Simulation summary

CeCr2B6 [Immm, no. 71] was studied in r2SCAN meta-GGA, where its net moment per formula unit equals 0.00 μB.

Within r2SCAN meta-GGA, AlIr2O6 [P42/mnm, no. 136] is found to have a net moment per formula unit of 0.00 μB.